| Compound | Symmetry | Method | Calculated band gap [eV] |
|---|---|---|---|
| Tl4Cu3F10 | I4/mmm | r²SCAN+U | 0.30 |
| Al<sub>4</sub>InGaN<sub>2</sub> | P-6m2, hexagonal | MS0 | 0.00 |